{"formula": "monoclinic CaAgSbTe3", "sg": "P21/m", "case": "vacant Sb site (VSb), growth conditions giving the lowest defect formation energy", "xc": "r²SCAN+rVV10 with HSE06 band edges", "remark": "further charges may be stable", "formation energy for E_F in the middle of the band gap [eV]": 0.14}
{"formula": "α-Ta5Si3", "case": "(112)-oriented surface, outermost layer Si, subsurface 2 Ta", "xc": "r²SCAN", "vacuum work function [eV]": 4.44}
{"formula": "cubic Fr2PtI6", "sg": "Fm-3m", "xc": "r²SCAN+rVV10", "EFG V_zz (Fr) [×10²¹ V/m²]": 0.00, "EFG V_zz (Pt) [×10²¹ V/m²]": 0.00, "EFG V_zz (I) [×10²¹ V/m²]": 82.6, "η_Q(I)": 0.00, "magnitude of the I quadrupole coupling constant [MHz]": 1375, "highest pure quadrupole resonance frequency of iodine [MHz]": 412}
{"formula": "orthorhombic SrNb2O4", "sg": "Pbcm", "case": "vacant Sr site (VSr), growth conditions giving the lowest defect formation energy", "xc": "r²SCAN with HSE06 band edges", "remark": "further charges may be stable", "formation energy in the -2 charge state with the Fermi level at the valence band maximum [eV]": 1.17}
{"formula": "trigonal SnPbTe2", "sg": "P-3m1", "case": "superlattice with 1/1 periodicity", "xc": "r²SCAN+rVV10", "average DOS within approximately ±0.4 eV of the Fermi level [states/eV per atom]": 0.120}
{"formula": "monoclinic Li3Cr2VO6", "sg": "C2/m", "xc": "r²SCAN+U", "Cr 3d orbital occupancy per atom": 4.1, "barycentre of the filled part of the Cr 3d band referenced to the valence band edge E_v [eV]": -2.99, "V 3d orbital occupancy per atom": 3.2, "barycentre of the filled part of the V 3d band referenced to the valence band edge E_v [eV]": -2.46, "O 2p orbital occupancy per atom": 5.1, "barycentre of the filled part of the O 2p band referenced to the valence band edge E_v [eV]": -4.28}
{"formula": "tetragonal Sc3TiRh4", "sg": "P4/mmm", "xc": "r²SCAN", "bulk modulus [GPa]": 155}
{"formula": "monoclinic Zr2Mn3Ni4", "sg": "C2/m", "xc": "r²SCAN", "V/N [A^3/atom]": 13.9}
{"formula": "monoclinic Mn4As3", "sg": "C2/m", "xc": "PBEsol+DMFT at 600 K with a fixed double counting", "smaller of the magnetic-ion shares of the valence and conduction band edge states in DMFT, taken as 0 when no gap exists or a wide band sets it [%]": 0.00}
{"formula": "tetragonal AgCNH2S2", "sg": "I-42d", "case": "mobile holes (h⁺)", "xc": "r²SCAN with spin–orbit coupling", "Seebeck coefficient α for a doping density of 1e+18/cm³ at 300 K [uV/K]": 725, "Seebeck coefficient α for a doping density of 1e+19/cm³ at 300 K [uV/K]": 527, "Seebeck coefficient α for a doping density of 1e+20/cm³ at 300 K [uV/K]": 330, "Seebeck coefficient α for a doping density of 1e+21/cm³ at 300 K [uV/K]": 143}
{"formula": "tetragonal BiIn2Te4", "sg": "P4/nnc", "xc": "r²SCAN+rVV10", "largest phonon frequency in the Brillouin zone [1/cm]": 197, "centroid of the phonon DOS [1/cm]": 97, "Debye temperature from the mean lattice vibrational frequency [K]": 187, "largest gap in the phonon spectrum [1/cm]": 0, "zero-point energy (ZPE) [meV atom⁻¹]": 18.1, "gravimetric heat capacity at constant volume (298 K) [J/g·K]": 0.180}
{"formula": "MnIrCoAl", "sg": "P4/nmm", "xc": "r²SCAN", "V/N [A^3/atom]": 12.9}
{"formula": "orthorhombic VWO4", "sg": "Pmn21", "xc": "GGA-PBEsol", "enthalpy of formation [eV per atom]": -2.10}
{"formula": "cubic Mg2RuH6", "sg": "Fm-3m", "xc": "HSE", "electronic part of the relative permittivity (ε_el)": 4.75, "refractive index n": 2.18, "optical anisotropy Δn": 0.000, "electronic zero-frequency reflectivity R(0)": 0.137, "electronic polarizability [Å³ per formula unit]": 9.55}
{"formula": "monoclinic V2(PO4)3", "sg": "P21/c", "xc": "r²SCAN+U", "magnetic moment [μ_B/atom]": 0.06}
{"formula": "Sr2ScInS5", "sg": "Cmc21", "xc": "r²SCAN", "C44 [GPa]": 29.2, "C55 [GPa]": 29.6, "C66 [GPa]": 30.9}
{"formula": "orthorhombic C5H6MnN8", "sg": "Fdd2", "xc": "r²SCAN+rVV10", "magnetic moment [μ_B/atom]": 0.00}
{"formula": "rhombohedral BaPt2Ga", "sg": "R-3m", "xc": "r²SCAN", "maximum ρλ over the transport axes [×10⁻¹⁶ Ω m²]": 50.3}
{"formula": "MgCu2-type BaPd2", "xc": "r²SCAN", "frequency-pressure slope of the highest phonon mode [cm-1/GPa]": 6.8, "−d ln ω_max/d ln V": 2.99, "minimum of −∂ln ω_i/∂ln V over modes with ω_i ≥ 50 cm-1": 0.3, "bulk modulus B [GPa]": 81}
{"formula": "rhombohedral AuTi5N4", "sg": "R-3m", "xc": "r²SCAN", "density of electronic states at ε_F [per eV per atom]": 0.61}
{"formula": "orthorhombic TlFeBr4", "sg": "Pnna", "xc": "r²SCAN+U+rVV10", "modulus of the Fe atomic spin moment with SO coupling [μ_B]": 3.88}
{"formula": "KNbS4", "sg": "C2/c", "xc": "r²SCAN+rVV10", "enthalpy of formation [eV per atom]": -1.04}
{"formula": "RuO2 (100) (P42/mnm)/Li2Te (111) (Fm-3m), lattice match 3", "xc": "r²SCAN+rVV10", "shortest distance across the interface [angstrom]": 1.89, "interfacial dipole energy [eV]": 1.35}
{"formula": "monoclinic AgSnGe2Te4", "sg": "P2/m", "xc": "r²SCAN+rVV10", "remark": "metallic, and in good metals electrons carry most of the heat", "ratio of bulk modulus to shear modulus": 2.28, "compressional wave velocity [km/s]": 3.62, "shear sound velocity [km/s]": 1.90, "mean sound velocity v_m [km/s]": 2.13, "characteristic Debye temperature Θ [K]": 212, "lower limit of lattice thermal conductivity [W/m-K]": 0.46}